Calculated properties

According to PET-OMat-S (machine-learned potential), LiLuS2 (R-3m) has a lowest optical phonon at the zone centre (negative if imaginary) of 138.7 cm⁻¹.
At the SevenNet-l3i5 (machine-learned potential) level, MgZn4Se5 (I-4) shows a lowest optical phonon at the zone centre (negative if imaginary) of 68.20 cm⁻¹.
According to PET-OMat-S (machine-learned potential), AlGaPd2Li4 (P-6m2) has a lowest optical phonon at the zone centre (negative if imaginary) of -173.0 cm⁻¹.
According to PET-OMAD-S (machine-learned potential), AuBa2N (R3m) has a lowest optical phonon at the zone centre (negative if imaginary) of 53.04 cm⁻¹.
At the HSE06 level, Fe4LaCa3C4 (I4mm) shows a lowest optical phonon at the zone centre (negative if imaginary) of 88.90 cm⁻¹.
According to PBEsol, SrCaHf2N4 (P4mm) (+1.6% biaxial strain in the (001) plane, other dimensions held) has a lowest optical phonon at the zone centre (negative if imaginary) of -91.07 cm⁻¹, a mean electronic relative permittivity of 6.831, a long-wavelength refractive index (mean over directions) of 2.614 and a birefringence (extraordinary less ordinary index) of 0.002.
At the PET-OMAD-S (machine-learned potential) level, Cs2LiInF6 (P-3m1) (+2.25% shear strain between [11-20] and [0001]) shows a lowest optical phonon at the zone centre (negative if imaginary) of 37.99 cm⁻¹.
At the HISS level, SnAuAg (I4mm) shows a lowest optical phonon at the zone centre (negative if imaginary) of 67.77 cm⁻¹.